Task: estimate the SCAN result for YAgS2 (No. 156).
Answer: atomic volume 23.2 Å^3/atom

Q: What does r²SCAN+SOC give for HfPdAgAl (No. 216) (at p = 5 GPa)?
A: The density of states within about 0.2 eV of the Fermi energy is 0.367 states/eV per atom and the mean Fermi speed is 5.394 10⁵ m/s.